Calculated properties

Calculations on Mn2Sc2O7 (Fd-3m) with DFT (r2SCAN) yield an atomic volume of 10.0 Å3/atom. With DFT (r2SCAN), we obtain for ThNpO4 (Fd-3m) a ρ of 10.53 g/cm³, a decomposition energy ΔEd (compound minus competing phases) of 14 meV per atom and a cohesive energy of 7.54 eV/atom. With r2SCAN+rVV10, we obtain for F-43m GaN(110) with a Pm-3m NiAl(110) overlayer a smallest cross-interface atomic separation of 1.93 Å and an interfacial dipole energy of 0.07 eV. With DFT (r2SCAN), we obtain for rhombohedral Ga5P2As2Sb (R3m, rhombohedral) (at a pressure of 6 GPa) a frequency of the lowest Γ-point optical mode (negative values denote imaginary frequencies) of 38.51 1/cm. Calculations on rhombohedral Ca2DyUO6 (R3, rhombohedral) with r2SCAN+U yield a μ_U (excl. 4f moments) of 0.90 Bohr magnetons. Calculations on NbTcO4 (I41md) with hybrid DFT (HSE06) yield a calculated minimum direct band gap of 2.05 eV. Calculations on TiNi2Si6 (P-3m1) (-2% biaxial strain in the (0001) plane) with DFT (PBEsol) yield a calculated band-gap energy of 0.00 eV. With r2SCAN+rVV10, we obtain for triclinic CuIn2Se3S (P1, triclinic) a C45 of -0.1 GPa, a C46 of 0.4 GPa and a C56 of -0.2 GPa. Calculations on monoclinic Mg2GaSbN4 (Pc, monoclinic) (donors: 5, acceptors: 5, bias: 0.3) with HSE06 with spin-orbit coupling, on the junction's k-mesh yield a calculated band gap of the junction material with spin-orbit coupling of 2.89 eV. With r2SCAN+U, we obtain for K2PuF6 (Immm) a magnetic moment on the plutonium atom of 3.54 Bohr magnetons. Calculations on a Sr_i center in NASICON-type SrZr4(PO4)6 with r2SCAN with HSE06 band edges (remark: further charges may be stable) yield a photoluminescence linewidth at room temperature for recombination of a valence-band hole with the defect in charge state +1 of 0.58 eV. With r2SCAN+U, we obtain for BaNiF5 (Immm) a mean-field transition temperature TMF of 212 K and a Curie–Weiss temperature of -218 K. Calculations on the tetragonal ScNb2Al4 (1 0 0) surface (I4/mmm, tetragonal) (top layer 2 Al, then ScNb2) with DFT (r2SCAN) yield a surface energy σ of 2.01 J m⁻². Calculations on the rhombohedral CsYbS2 (10-14) surface (R-3m, rhombohedral) (top layer S, then CsYb) with r2SCAN+rVV10 yield a work function of 4.34 eV. Calculations on hexagonal Mg3PdGa3Si2 (P-62m, hexagonal) with DFT (r2SCAN) yield a mean Mg Bader volume of 6.2 Å3, a mean Pd Bader volume of 24.2 Å3, a mean Ga Bader volume of 17.9 Å3 and a mean Si Bader volume of 28.5 Å3. With r2SCAN+U, we obtain for orthorhombic RaLa2Cr2TiO9 (Cmmm, orthorhombic) an E_hull of 26 meV per atom, a ρ of 7.25 g/cm³ and a ΔHf (incl. SOC) of -3.204 eV/atom. Calculations on cubic Rb2LuInI6 (Fm-3m, cubic) with DFT (r2SCAN) yield a formation energy from the elements of -1.52 eV/atom. Calculations on cubic TiV3 (Fm-3m, cubic) with DFT (r2SCAN) yield a density of electronic states g(E) within roughly 0.2 eV on either side of the Fermi level of 1.813 states/eV per atom, an average Fermi velocity of 3.364 10⁵ m/s, an intraband plasma frequency ωp (isotropic average) of 6.805 eV and a directionally averaged resistivity–mean free path product of 4.129 10⁻¹⁶ Ω m². With DFT (r2SCAN), we obtain for ZnMn3O4 (I-42m) a shear elastic modulus of 27 GPa and a modulus of elasticity in tension of 76 GPa. With DFT (r2SCAN), we obtain for Ba2NiZn3Ge4 (P-4m2) a Ge 4s orbital occupancy per atom of 1.7, a mean energy of the filled germanium 4s states measured from the Fermi level of -8.28 eV, a Ge 4p orbital occupancy per atom of 3.6 and a mean energy of the filled germanium 4p states measured from the Fermi level of -2.57 eV. With DFT (r2SCAN), we obtain for Sc5CO5 (C2/m) a C11 of 311 GPa, a C12 of 88.3 GPa, a C13 of 82.1 GPa, a C22 of 360 GPa, a C23 of 85.9 GPa and a C33 of 356 GPa. With r2SCAN+rVV10, we obtain for Bi2S3 (R-3c) a vibrational contribution to the free energy at 50 K of 24 meV per atom, a vibrational contribution to the free energy at 100 K of 18 meV per atom, a vibrational contribution to the free energy at 200 K of -8 meV per atom, a vibrational contribution to the free energy at 298 K of -46 meV per atom, a vibrational contribution to the free energy at 600 K of -203 meV per atom and a vibrational contribution to the free energy at 1000 K of -472 meV per atom. With DFT (r2SCAN), we obtain for monoclinic Pd3Ag4Au2 (C2/m, monoclinic) an unscreened free-carrier plasma energy ħω_p of 5.81 eV, a smallest principal Drude plasma energy ħω_p of 5.13 eV, a quasi-static Q_LSPR (−ε1/ε2) at 633 nm of 0.49, an absorptance averaged over the solar spectrum in the opaque limit of 34 %, a T_vis of a 10 nm film of 31 % and a hyperbolic spectral bandwidth Δ(ħω) of 0.00 eV. With r2SCAN+rVV10, we obtain for Sn-119 Moessbauer spectrometry of monoclinic Mg2SnI6 (C2/m, monoclinic) a chemical isomer shift of tin relative to SnO2 or CaSnO3 of 4.07 mm/s, a QS(Sn) of -0.09 mm/s, a zz component of the Sn electric-field-gradient tensor in its principal axis system of 1.10 ×10²¹ V/m² and a tin electric field gradient (EFG) asymmetry parameter of 0.46. With DFT (r2SCAN), we obtain for monoclinic Li2Pd5P3 (C2/c, monoclinic) a bulk modulus B of 107 GPa. With DFT (r2SCAN), we obtain for the 119Sn Mössbauer spectrum of YPbSn (Cmcm) a chemical isomer shift of tin relative to SnO2 or CaSnO3 of 2.15 mm/s, a QS(Sn) of -1.65 mm/s, a zz component of the Sn electric-field-gradient tensor in its principal axis system of 17.8 ×10²¹ V/m² and a tin electric field gradient (EFG) asymmetry parameter of 0.87. Calculations on Au(111) on ZnWO4(010) (wolframite structure) with r2SCAN+rVV10 yield an interfacial separation of 2.58 Å. Calculations on KCuPdSe5 (P21/m) with DFT (r2SCAN) yield a Se 4p orbital occupancy per atom of 4.4 and an occupied Se 4p band center relative to the valence band maximum of -3.28 eV. With MACE-MPA-0 (machine-learned potential), we obtain for Pt2OCl2 (I41/amd) an elastic constant C11 of 77.64 GPa, an elastic constant C12 of 15.46 GPa, an elastic constant C13 of 25.07 GPa, an elastic constant C33 of 34.65 GPa, an elastic constant C44 of -1.72 GPa and a highest Γ-point phonon frequency of the simulation cell of 324.3 1/cm. Calculations on a N_S center in monoclinic Cu2Ga2Te3S (C2, monoclinic) (at the chemical potential limit most favorable to the defect) with r2SCAN+rVV10 with HSE06 band edges yield an energy of formation for net charge 0 with the electron chemical potential at the VBM of 2.14 eV and an energy of formation for net charge -1 with the electron chemical potential at the VBM of 2.17 eV. Experimentally, WCl6 (R-3) has a formation enthalpy of -602.5 kJ/mol (298 K). Calculations on α-WCl6 with MS2 yield a formation energy from the elements of -0.90 eV/atom. With DFT (r2SCAN), we obtain for Fe4GaAl5 (P4/mmm) (remark: doubtful: it includes the strain energy of another functional's geometry) a formation energy from the elements of -0.10 eV/atom.